DFT results

LaPdGe2 (Cmcm) by PBEsol+DMFT => Sommerfeld parameter γ 3.776 mJ/(mol K²)
molybdenum monoarsenide (MoAs) (P-6m2) by DFT-r2SCAN => min. optical phonon freq. at Γ (imag. as negative) 286.4 cm^-1, average linear thermal expansion coefficient at 300 K 6.268 ppm/K, α_⊥c(300 K) 6.070 ppm/K, linear thermal expansion coefficient parallel to the c axis at 300 K 6.663 ppm/K, Gruneisen gamma at 300 K 1.522, heat capacity at 300 K under constant pressure 46.54 J/(mol K)
Ca2AgMnCl8 (P2/m) by r2SCAN+U+rVV10 => E_above_hull 52 meV per atom, density of states at the Fermi energy 0.38 per eV per atom, bare Sommerfeld coefficient 10.9 mJ/(mol K²), density ρ 2.93 g/cm3
telluronevskite (Bi3TeSe2) by r2SCAN+rVV10 => S_vib at 50 K 64.2 J/(mol K), S_vib at 100 K 141.0 J/(mol K), S_vib at 200 K 235.8 J/(mol K), S_vib at 298 K 294.0 J/(mol K), S_vib at 600 K 397.8 J/(mol K), S_vib at 1000 K 474.0 J/(mol K)
V2MnFe (P4/mmm) by DFT-r2SCAN => E_above_hull 14 meV per atom, cohesive energy E_c 4.46 eV/atom, density of states at the Fermi energy 0.40 per eV per atom, bare Sommerfeld coefficient 3.80 mJ/(mol K²), density ρ 6.67 g/cm3
KMg4Mn6O15 (Im-3m) by r2SCAN+U => E_above_hull 0.0 meV per atom, density of states at the Fermi energy 0.04 per eV per atom, bare Sommerfeld coefficient 2.9 mJ/(mol K²), density ρ 4.14 g/cm3
Y5Fe4CoB5 (P4/n), double counting: fixed, bands: pbesol, kelvin: 600 by PBEsol+DMFT at 600 K with a fixed double counting => DMFT magnetic-ion character of the band-edge states (lesser of the two edge values, 0 if there is no gap or a broad band defines it) 0.00 %, electronic heat capacity coefficient by DMFT 63 mJ/(mol K²)
Y8P4Se3 (C2/m) by DFT-r2SCAN => E_above_hull 41 meV per atom, cohesive energy E_c 5.46 eV/atom, density of states at the Fermi energy 0.43 per eV per atom, bare Sommerfeld coefficient 15.3 mJ/(mol K²), density ρ 4.85 g/cm3
Y3CuSiSe7 (P6_3) by DFT-r2SCAN => S_vib at 50 K 52 J/(mol K), S_vib at 100 K 158 J/(mol K), S_vib at 200 K 322 J/(mol K), S_vib at 298 K 431 J/(mol K), S_vib at 600 K 634 J/(mol K), S_vib at 1000 K 785 J/(mol K)
K3Cu2RhCl9 (P-3m1) by DFT-r2SCAN => E_above_hull 26 meV per atom, cohesive energy E_c 3.19 eV/atom, density of states at the Fermi energy 0.10 per eV per atom, bare Sommerfeld coefficient 3.5 mJ/(mol K²), density ρ 3.25 g/cm3
LaNiAl (C2/m), [010]–[100] shear strain: +3.38% by PBEsol+DMFT => Sommerfeld parameter γ 3.384 mJ/(mol K²); vs measured: unstrained LaNiAl (phase not stated): Sommerfeld coefficient = 1.899 mJ/(mol K²) (heat capacity)
RuCoGa2 (C2/m) by PBEsol+DMFT => Sommerfeld parameter γ 4.804 mJ/(mol K²)
TiZrB4 (P6/mmm) by PET-OMAD-S (machine-learned potential) => min. optical phonon freq. at Γ (imag. as negative) 248.1 cm^-1, average linear thermal expansion coefficient at 300 K 5.765 ppm/K, α_⊥c(300 K) 3.694 ppm/K, linear thermal expansion coefficient parallel to the c axis at 300 K 9.906 ppm/K, Gruneisen gamma at 300 K 1.365, heat capacity at 300 K under constant pressure 94.38 J/(mol K)
YMgRh4In2 (P4/mmm) by DFT-r2SCAN => E_above_hull 0.0 meV per atom, cohesive energy E_c 4.76 eV/atom, density of states at the Fermi energy 0.23 per eV per atom, bare Sommerfeld coefficient 4.24 mJ/(mol K²), density ρ 9.34 g/cm3
TaNiRhIr (Pmmm) by DFT-r2SCAN => E_above_hull 17 meV per atom, cohesive energy E_c 6.87 eV/atom, density of states at the Fermi energy 0.36 per eV per atom, bare Sommerfeld coefficient 3.40 mJ/(mol K²), density ρ 15.98 g/cm3, formation energy E_f calculated with spin–orbit coupling (SOC) -0.576 eV/atom
ThRhP (P6_3/mmc) by DFT-r2SCAN => E_above_hull 0.0 meV per atom, cohesive energy E_c 6.37 eV/atom, density of states at the Fermi energy 0.33 per eV per atom, bare Sommerfeld coefficient 2.37 mJ/(mol K²), density ρ 10.29 g/cm3, formation energy E_f calculated with spin–orbit coupling (SOC) -1.451 eV/atom
NiAlIrO6 (P-31c) by r2SCAN+U => E_above_hull 114 meV per atom, density of states at the Fermi energy 0.31 per eV per atom, bare Sommerfeld coefficient 6.57 mJ/(mol K²), density ρ 6.97 g/cm3, formation energy E_f calculated with spin–orbit coupling (SOC) -1.510 eV/atom
Ti2Co3Zn (P-3m1), in the unit cell of Mn2Co3Zn by PBEsol+DMFT => Sommerfeld parameter γ 16.626 mJ/(mol K²)
Sc3Ir7P4 (C2/m) by DFT-r2SCAN => E_above_hull 0.0 meV per atom, cohesive energy E_c 6.41 eV/atom, density of states at the Fermi energy 0.33 per eV per atom, bare Sommerfeld coefficient 11.1 mJ/(mol K²), density ρ 12.81 g/cm3, formation energy E_f calculated with spin–orbit coupling (SOC) -0.995 eV/atom
Pt7Ni (Fm-3m), uniaxial strain ε = -1% along [111] by PBEsol+DMFT => Sommerfeld parameter γ 32.848 mJ/(mol K²)
Ni2SnS3 (P-3m1) by DFT-r2SCAN => E_above_hull 59 meV per atom, cohesive energy E_c 4.00 eV/atom, density of states at the Fermi energy 0.29 per eV per atom, bare Sommerfeld coefficient 4.14 mJ/(mol K²), density ρ 5.28 g/cm3, formation energy E_f calculated with spin–orbit coupling (SOC) -0.425 eV/atom
CaYNi2In4 (Amm2) by DFT-r2SCAN => E_above_hull 22 meV per atom, cohesive energy E_c 3.62 eV/atom, density of states at the Fermi energy 0.46 per eV per atom, bare Sommerfeld coefficient 8.72 mJ/(mol K²), density ρ 7.00 g/cm3
Ti3Co5B2 (P4/mbm) by DFT-r2SCAN => E_above_hull 15 meV per atom, density of states at the Fermi energy 0.37 per eV per atom, bare Sommerfeld coefficient 8.8 mJ/(mol K²), density ρ 7.06 g/cm3
Hf8Ni21 (P-1) by DFT-r2SCAN => E_above_hull 45 meV per atom, cohesive energy E_c 5.58 eV/atom, density of states at the Fermi energy 0.64 per eV per atom, bare Sommerfeld coefficient 43.5 mJ/(mol K²), density ρ 11.71 g/cm3, formation energy E_f calculated with spin–orbit coupling (SOC) -0.461 eV/atom
Ca2ZrSi4O12 (P2_1/m) by DFT-r2SCAN => isochoric heat capacity C_V at T = 50 K 46 J/(mol K), isochoric heat capacity C_V at T = 100 K 131 J/(mol K), isochoric heat capacity C_V at T = 200 K 249 J/(mol K), isochoric heat capacity C_V at T = 298 K 317 J/(mol K), isochoric heat capacity C_V at T = 600 K 414 J/(mol K), isochoric heat capacity C_V at T = 1000 K 448 J/(mol K)
Sc6MgRu5 (Immm) by DFT-r2SCAN => E_above_hull 11 meV per atom, cohesive energy E_c 5.30 eV/atom, density of states at the Fermi energy 0.57 per eV per atom, bare Sommerfeld coefficient 16.0 mJ/(mol K²), density ρ 6.49 g/cm3
amorphous aluminum silicon oxynitride (Al0.58Si0.42O1.286N0.282) by r2SCAN+rVV10 (remark: a learned potential made the glass) => vibrational entropy at 300 K 1.55 k_B per atom, E_ZPE 98.4 meV per atom
wurtzite magnesium telluride (MgTe) by PET-OMAD-S (machine-learned potential) => entropy S at T = 298.15 K 78.30 J/(mol K); vs measured: standard entropy = 74.5 J/(mol K) (hexagonal, 298 K)
TbTaO4 (C2/c) by DFT-r2SCAN => S_vib at 50 K 8.4 J/(mol K), S_vib at 100 K 31.8 J/(mol K), S_vib at 200 K 80.4 J/(mol K), S_vib at 298 K 121.8 J/(mol K), S_vib at 600 K 210.6 J/(mol K), S_vib at 1000 K 283.2 J/(mol K)
SrVSeO6 (P-31c) by DFT-r2SCAN => isochoric heat capacity C_V at T = 50 K 26.1 J/(mol K), isochoric heat capacity C_V at T = 100 K 64.8 J/(mol K), isochoric heat capacity C_V at T = 200 K 126.9 J/(mol K), isochoric heat capacity C_V at T = 298 K 164.7 J/(mol K), isochoric heat capacity C_V at T = 600 K 206.1 J/(mol K), isochoric heat capacity C_V at T = 1000 K 216.9 J/(mol K)
Zr2Nb2Pt (I4/mmm) by DFT-r2SCAN => E_above_hull 12 meV per atom, cohesive energy E_c 6.47 eV/atom, density of states at the Fermi energy 0.89 per eV per atom, bare Sommerfeld coefficient 10.50 mJ/(mol K²), density ρ 9.84 g/cm3, formation energy E_f calculated with spin–orbit coupling (SOC) -0.477 eV/atom
IrO2F (Cc) by DFT-r2SCAN => E_above_hull 54 meV per atom, cohesive energy E_c 4.44 eV/atom, density of states at the Fermi energy 0.14 per eV per atom, bare Sommerfeld coefficient 1.36 mJ/(mol K²), density ρ 8.79 g/cm3, formation energy E_f calculated with spin–orbit coupling (SOC) -1.043 eV/atom